Simulation summary

## Al<sub>2</sub>SrS<sub>4</sub> in I422
MACE-MPA-0+D3(BJ) (machine-learned potential) results
unit cell volume: 319.7 Å³
number of formula units Z: 2